DFT results

## Ba2Pd3PtSb4 (space group P-4m2)
r2SCAN results
field gradient Vzz (Ba): -0.72 ×10²¹ V/m²
field gradient's asymmetry (Ba): 0.37
quadrupole coupling size (Ba): 4.13 MHz
highest NQR line (Ba): 2.11 MHz

## rhombohedral Hg$_{3}$MgSeTe$_{3}$ (space group R3m, rhombohedral)
r2SCAN results
lowest optical phonon at the zone centre (negative if imaginary): 15.88 cm⁻¹

## hexagonal InNiTi$_{4}$N$_{2}$ (space group P-6m2, hexagonal)
r2SCAN results
permittivity at 633 nm (ε1): 4.7
permittivity at 633 nm (ε2): 23

## hexagonal AlRuZr$_{4}$C$_{2}$(11-20) (space group P-6m2, hexagonal), 6.5 Å thin film
PBEsol results
work function: 3.14 eV

## Rb3Al2Bi3 (space group Cmcm)
r2SCAN+rVV10 results
mean Bader charge (Rb): 0.74 e
mean Bader charge (Al): 1.28 e
mean Bader charge (Bi): -1.59 e

## CaAl$_{2}$/GaN(0001) stack
r2SCAN results
interface energy: -0.39 J/m²

## Al₂MnNiPt₂Ti₂ (space group P4̄m2, #115)
r2SCAN results
field gradient Vzz (Ti): -0.72 ×10²¹ V/m²
field gradient's asymmetry (Ti): 0.97
quadrupole coupling size (Ti): 4.29 MHz
highest NQR line (Ti): 0.826 MHz
field gradient Vzz (Mn): 0.00 ×10²¹ V/m²
field gradient Vzz (Ni): -0.07 ×10²¹ V/m²

## TaN(100) [Fm-3m]/In$_{2}$O$_{3}$(100) [Ia-3] contact
r2SCAN+rVV10 with HSE06 band edges results
remark: this method failed a lab check: a barrier's change between two metals on one substrate
electron barrier: -0.426 eV
hole barrier: 3.03 eV

## monoclinic Zn$_{2}$Be$_{2}$TeSe$_{3}$ (space group Pm, monoclinic)
PET-MAD-S 1.6 (machine-learned potential) results
volume: 21.2 Å³/atom

## orthorhombic MgSiAsP (space group I2$_{1}$2$_{1}$2$_{1}$, orthorhombic)
MACE-MPA-0 (machine-learned potential) results
bulk modulus: 76 GPa

## monoclinic SnIrS$_{4}$ (space group C2/m, monoclinic), two-dimensional crystal, 1L
r2SCAN+D3(BJ) results
cleavage energy: 0.43 J/m2

## orthorhombic ZnBi$_{2}$O$_{5}$ (space group Pbca, orthorhombic)
r2SCAN results
formation energy: -1.20 eV/atom

## tetragonal Zn$_{2}$NiRu (space group P4/mmm, tetragonal), lattice parameters set to FeNiZn$_{2}$ values
SevenNet-0 (machine-learned potential) results
remark: doubtful: it relaxed to a cell whose proportions differ from the given one's by over 8%
lowest optical phonon at the zone centre (negative if imaginary): 74.68 cm⁻¹

## tetragonal BeMgSe$_{2}$ (space group I-42d, tetragonal), 600 K
r2SCAN results
frequency below which heat is carried (50%): 60 cm-1
frequency below which heat is carried (90%): 136 cm-1

## triclinic CdGe$_{2}$O$_{5}$ (space group P-1, triclinic), 300 K
r2SCAN results
lattice thermal conductivity (a): 3.8 W/(m K)
lattice thermal conductivity (b): 3.5 W/(m K)
lattice thermal conductivity (c): 3.9 W/(m K)

## tetragonal Rh$_{5}$Hf$_{4}$Ca (space group P4/mmm, tetragonal)
r2SCAN results
states at the Fermi level per eV per atom of its element (Ca 3d): 0.26
states at the Fermi level per eV per atom of its element (Hf 5d): 0.62
states at the Fermi level per eV per atom of its element (Rh 4d): 0.48